Computed values

Lu2PRu in Amm2, #38; GGA-PBEsol; D_calc 10.60 g/cc; mean nearest-neighbour distance 2.626 angstrom; a 3.857 angstrom; unit-cell parameter b 3.868 angstrom; lattice parameter c 10.12 angstrom; ⟨dNN⟩ (Lu site, 7-fold coordination) 2.853 angstrom
Ge42Si22Te36 glass; r2SCAN+rVV10 (remark: a learned potential made the glass); material density 4.897 g/cc; elastic modulus (E) 45.159 GPa; average CN 3.293; bond length averaged over all bonds 2.542 angstrom; ΔEf 0.104 eV atom⁻¹